* Hf₃C₂N [P3̄m1, trigonal], interstitial fluorine atom: r2SCAN meta-GGA F–host binding energy for a single guest atom 0.34 eV, volume occupied by a single inserted F atom 11.8 Å^3, total magnetic moment of the cell with one extra F atom relative to the pristine cell 0.00 μ_B